| formula | space group | case | method | remark | result |
|---|---|---|---|---|---|
| ScCuPtSn | F-43m | - | r2SCAN+rVV10 | - | N(E) within ~0.2 eV of EF 0.323 states/eV per atom; average electron speed at the Fermi level 5.329 10⁵ m/s |
| AgSn2Te3 | Immm | uniaxial strain ∥ [010]: +3%, transverse dimensions constant | HSE | - | N(E) within ~0.2 eV of EF 0.363 states/eV per atom; energy difference ΔE with respect to the unstrained lattice 7.197 meV/atom; uniaxial normal stress (compression negative) 2.523 GPa |
| molybdenum monocarbide | Cmcm | at p = 8 GPa | r2SCAN+SOC | - | N(E) within ~0.2 eV of EF 0.459 states/eV per atom; average electron speed at the Fermi level 6.204 10⁵ m/s |
| Hf2CuIn | I4/mmm | - | HSE | - | N(E) within ~0.2 eV of EF 0.458 states/eV per atom |
| Nb3Au | Pm-3n | -3.6% equibiaxial strain in (001) | BEEF-vdW | - | N(E) within ~0.2 eV of EF 1.363 states/eV per atom; energy difference ΔE with respect to the unstrained lattice 60.06 meV/atom; mean in-plane normal stress in the tension-positive convention -15.57 GPa |
| WRhNi6 | I4/mmm | (100) surface, 3.6-Å-thick slab | DFT-LDA | - | N(E) within ~0.2 eV of EF 1.579 states/eV per atom; spin polarization ratio near the Fermi energy -21.99 %; max. atomic spin moment ms 0.202 μB |
| TaVCrRu | P4mm | - | GGA-PBEsol | - | N(E) within ~0.2 eV of EF 0.468 states/eV per atom; average electron speed at the Fermi level 3.401 10⁵ m/s; arithmetic mean of the Voigt and Reuss shear moduli 101.1 GPa; VRH-averaged elastic modulus E 268.3 GPa; second-order elastic constant C11 456.7 GPa; second-order elastic constant C12 141.6 GPa |
| Ca2Ni2Zn | Immm | (100) surface, 6.1 Å film | r²SCAN | doubtful | N(E) within ~0.2 eV of EF 0.507 states/eV per atom |
| La2RhCuC | P4/mmm | - | r2SCAN+D3(BJ)+SOC | - | N(E) within ~0.2 eV of EF 0.402 states/eV per atom |
| SrTiNiAs2 | I-4m2 | - | GGA-PBEsol | - | N(E) within ~0.2 eV of EF 0.231 states/eV per atom; arithmetic mean of the Voigt and Reuss shear moduli 32.05 GPa; VRH-averaged elastic modulus E 83.75 GPa; second-order elastic constant C11 130.7 GPa; second-order elastic constant C12 55.32 GPa; second-order elastic constant C13 51.59 GPa |
| ZrNiGe4 | P4/mmm | +2% equibiaxial strain in (001) | HSE | - | N(E) within ~0.2 eV of EF 0.307 states/eV per atom |
| InSc | P4/mmm | - | WC | - | N(E) within ~0.2 eV of EF 1.015 states/eV per atom; average electron speed at the Fermi level 2.893 10⁵ m/s |
| La2CuSi | Amm2 | - | PBEsol+D3(BJ) | - | N(E) within ~0.2 eV of EF 0.873 states/eV per atom; average electron speed at the Fermi level 2.711 10⁵ m/s |
| Ti2TaMoC4 | P2/m | - | optB88-vdW | - | N(E) within ~0.2 eV of EF 0.381 states/eV per atom |
| Pb2Hg3SeTe4 | Immm | - | HSE | - | N(E) within ~0.2 eV of EF 0.289 states/eV per atom |
| ordered W0.5Mo0.5Ge2 | C2/m | - | r2SCAN+SOC | - | N(E) within ~0.2 eV of EF 0.185 states/eV per atom |
| Ga2SbTe4 | I4/m | - | r²SCAN | - | N(E) within ~0.2 eV of EF 0.719 states/eV per atom |
| WNiP | P-62m | ε_[0001] = -3.6%, uniaxial | DFT-LDA | - | N(E) within ~0.2 eV of EF 0.691 states/eV per atom |
| VCo2Ni | R-3m | (0001) surface, 6.0-Å-thick slab | GGA-PBEsol | doubtful | N(E) within ~0.2 eV of EF 1.079 states/eV per atom; spin polarization ratio near the Fermi energy -69.15 %; max. atomic spin moment ms 1.091 μB |
| IrCo2PdGa4 | R-3m | - | r²SCAN | - | N(E) within ~0.2 eV of EF 0.275 states/eV per atom; spin polarization ratio near the Fermi energy 11.18 %; arithmetic mean of the Voigt and Reuss shear moduli 62.42 GPa; VRH-averaged elastic modulus E 167.1 GPa; second-order elastic constant C11 264.0 GPa; second-order elastic constant C12 132.9 GPa |
| Ti2Ru2C3N | Cmmm | constrained to the Ti2Nb2C3N lattice | r²SCAN | - | N(E) within ~0.2 eV of EF 0.629 states/eV per atom |
| TaNb2WC4 | R3m | on the lattice of ZrNb2WC4 | r²SCAN | - | N(E) within ~0.2 eV of EF 0.349 states/eV per atom |
| TiMoVCrC2 | P4mm | - | vdW-DF3-opt1 | - | N(E) within ~0.2 eV of EF 0.461 states/eV per atom |
| Zr2SnN | R3m | constrained to the Ti2SnN lattice | r²SCAN | - | N(E) within ~0.2 eV of EF 0.274 states/eV per atom; average electron speed at the Fermi level 7.448 10⁵ m/s; direction-averaged Drude plasma frequency 5.477 eV; intraband plasma energy for polarisation parallel to the basal plane 6.344 eV; unscreened plasma frequency along c 3.081 eV; directionally averaged resistivity–mean free path product 13.08 10⁻¹⁶ Ω m² |